crystal, space group, theory, average V-site bond length (4 nearest neighbors) [Å]
monoclinic VW₂ZrSi₄, C2/m, GGA-PBEsol, 2.439